r2SCAN meta-GGA run on tetragonal InSn [P4/mmm, #123] (remark: doubtful: the cell and its end members may not have kept one structure) finished: energy of mixing from In and Sn in the I4/mmm structure = 4.292 meV/atom